Computed values

BiLa<sub>2</sub>O<sub>2</sub> [I4/mmm]
functional: r2SCAN meta-GGA
optical transmission window width above the lowest-energy plasmon: 0.61 eV
width of the photon-energy interval showing hyperbolic behaviour: 1.66 eV
CIELAB chroma: 29
lightness in CIE L*a*b* colour space: 45
a* value: 27
CIE b*: -11